DFT results

According to DFT (r2SCAN), the complex formed by a substitutional La impurity at the Zr site and a substitutional La impurity at the Zr site in monoclinic zirconia has a metastable double acceptor level (−/2−) above E_v of 0.32 eV.

According to hybrid DFT (HSE06), Sc on Hf's site next to Ta on Hf's site in HfO2 [Pca21] (remark: some electrons of Sc_Hf–Ta_Hf(-8) may be the host's own; Sc_Hf–Ta_Hf(-8) may not be converged) has a metastable transition level (7−/8−) above E_v of 5.89 eV and a metastable transition level (7−/8−) below E_c of 0.20 eV.